Calculated properties

Crystal	Symmetry	Theory	Result
LaMnAsO$_6$	P312	r²SCAN	volume of the unit cell (Z = 1) 110.2 Å³
TlI	Cmcm	rev-vdW-DF2	volume of the unit cell 312.4 Å³; number of formula units Z 4; volume per atom 39.05 Å³
VWB$_3$	Cmcm	r²SCAN	volume of the unit cell 176.8 Å³; number of atoms in the cell 20
BaAgInTe$_3$	P2$_1$/m	r²SCAN+rVV10	volume of the unit cell (Z = 2) 388.0 Å³; volume per atom 32.33 Å³